DFT results

compound & space group & functional & remark & result \\
\hline
(0001)-oriented SrAl2Sb2O7 surface & R32 & band alignment in G0W0 (on r2SCAN's bands) & about 0.9 eV more on a face of like energy & surface ionisation energy by G0W0 at the most stable face 6.52 eV; surface electron affinity by G0W0 at the most stable face 0.96 eV \\
(001)-oriented Rb2Sn3O7 surface & Pnma & band alignment in G0W0 (on r2SCAN's bands) & - & surface ionisation energy by G0W0 at the most stable face 6.70 eV; surface electron affinity by G0W0 2.54 eV \\